At the PET-OMat-S (machine-learned potential) level, FeSbTe (space group P2$_1$/c) shows a cell volume V (12 atoms) of 246.2 Å³.